Formula; Space group; Theory; Remark; Result
BaV10O15; Cmce; r2SCAN+U; the magnetic order is undecided; magnetic moment 0.00 μB per formula unit
pyrochlore gadolinium hafnate; -; r2SCAN+rVV10; -; magnetic moment 0.00 μB/formula unit